{"formula": "HfZrO₄", "sg": "Pm", "xc": "WC", "Hill-averaged shear modulus G_H [GPa]": 76.50, "Young's modulus E in the Hill approximation [GPa]": 207.5, "ν (Hill average)": 0.356, "longitudinal acoustic velocity (polycrystalline average) [km s⁻¹]": 6.442, "transverse sound velocity v_t of the polycrystalline aggregate [km s⁻¹]": 3.043}
{"formula": "HfTi₂In₃", "sg": "P-3m1", "xc": "PET-OMat-S (machine-learned potential)", "Hill-averaged shear modulus G_H [GPa]": 17.15, "Young's modulus E in the Hill approximation [GPa]": 48.25, "second-order elastic constant C11 [GPa]": 126.4, "second-order elastic constant C12 [GPa]": 89.87, "second-order elastic constant C13 [GPa]": 41.65, "second-order elastic constant C33 [GPa]": 180.8}
{"formula": "FrK₂Ag₃Sb₂", "sg": "R-3m", "case": "on the lattice of FrRb2Ag3Sb2", "xc": "PET-MAD-S 1.6 (machine-learned potential)", "Hill-averaged shear modulus G_H [GPa]": 8.51, "Young's modulus E in the Hill approximation [GPa]": 21.52, "second-order elastic constant C11 [GPa]": 24.59, "second-order elastic constant C12 [GPa]": 9.28, "second-order elastic constant C13 [GPa]": 10.90, "second-order elastic constant C33 [GPa]": 26.24}
{"formula": "Sr₂ZrO₂Se₂", "sg": "I4/mmm", "xc": "SevenNet-0 (machine-learned potential)", "Hill-averaged shear modulus G_H [GPa]": 32.66, "Young's modulus E in the Hill approximation [GPa]": 84.13, "second-order elastic constant C11 [GPa]": 163.7, "second-order elastic constant C12 [GPa]": 71.03, "second-order elastic constant C13 [GPa]": 23.90, "second-order elastic constant C33 [GPa]": 83.48}
{"formula": "Ca₂Mg₁₀Al₃Ga", "sg": "C2", "xc": "PET-OMat-S (machine-learned potential)", "Hill-averaged shear modulus G_H [GPa]": 14.92, "Young's modulus E in the Hill approximation [GPa]": 38.68, "highest zone-center phonon frequency of the computed cell [cm-1]": 303.3, "ν (Hill average)": 0.296, "longitudinal acoustic velocity (polycrystalline average) [km s⁻¹]": 4.981, "transverse sound velocity v_t of the polycrystalline aggregate [km s⁻¹]": 2.681}
{"formula": "Cd₂Sn₃S₃Se₂", "sg": "R-3m", "xc": "MACE-MPA-0 (machine-learned potential)", "Hill-averaged shear modulus G_H [GPa]": 18.57, "Young's modulus E in the Hill approximation [GPa]": 50.32, "second-order elastic constant C11 [GPa]": 78.63, "second-order elastic constant C12 [GPa]": 45.31, "second-order elastic constant C13 [GPa]": 48.25, "second-order elastic constant C33 [GPa]": 81.04}
{"formula": "AuCuSn₂", "sg": "P-3m1", "xc": "PET-OMAD-S (machine-learned potential)", "Hill-averaged shear modulus G_H [GPa]": 28.31, "Young's modulus E in the Hill approximation [GPa]": 76.30, "second-order elastic constant C11 [GPa]": 110.7, "second-order elastic constant C12 [GPa]": 71.72, "second-order elastic constant C13 [GPa]": 60.07, "second-order elastic constant C33 [GPa]": 148.9}
{"formula": "monoclinic Ag₂CO₃", "case": "at 12 GPa", "xc": "DFT (r2SCAN)", "Hill-averaged shear modulus G_H [GPa]": 27.92, "Young's modulus E in the Hill approximation [GPa]": 78.65, "ν (Hill average)": 0.408, "longitudinal acoustic velocity (polycrystalline average) [km s⁻¹]": 5.059, "transverse sound velocity v_t of the polycrystalline aggregate [km s⁻¹]": 1.990}
{"formula": "TaNbFe₄", "sg": "P-3m1", "xc": "MACE-MPA-0 (machine-learned potential)", "Hill-averaged shear modulus G_H [GPa]": 50.11, "Young's modulus E in the Hill approximation [GPa]": 136.6, "second-order elastic constant C11 [GPa]": 228.4, "second-order elastic constant C12 [GPa]": 123.4, "second-order elastic constant C13 [GPa]": 128.4, "second-order elastic constant C33 [GPa]": 288.5}
{"formula": "Sc₃Pb", "sg": "P6₃/mmc", "xc": "PET-OMat-S (machine-learned potential)", "Hill-averaged shear modulus G_H [GPa]": 32.77, "Young's modulus E in the Hill approximation [GPa]": 82.48, "second-order elastic constant C11 [GPa]": 96.07, "second-order elastic constant C12 [GPa]": 40.32, "second-order elastic constant C13 [GPa]": 34.43, "second-order elastic constant C33 [GPa]": 101.4}
{"formula": "BaAlGaTe₄", "sg": "P-42m", "xc": "HISS", "Hill-averaged shear modulus G_H [GPa]": 14.39, "Young's modulus E in the Hill approximation [GPa]": 35.99, "highest zone-center phonon frequency of the computed cell [cm-1]": 345.4, "mixing energy relative to BaAl₂Te₄ and BaGa₂Te₄ in the P4/nbm structure [meV atom⁻¹]": 0.970, "ν (Hill average)": 0.251, "longitudinal acoustic velocity (polycrystalline average) [km s⁻¹]": 2.945}
{"formula": "Mg₂HgZn₂Se₅", "sg": "R3m", "xc": "PET-OMat-S+D3(BJ) (machine-learned potential)", "Hill-averaged shear modulus G_H [GPa]": 17.05, "Young's modulus E in the Hill approximation [GPa]": 46.21, "second-order elastic constant C11 [GPa]": 80.02, "second-order elastic constant C12 [GPa]": 39.00, "second-order elastic constant C13 [GPa]": 37.02, "second-order elastic constant C33 [GPa]": 91.98}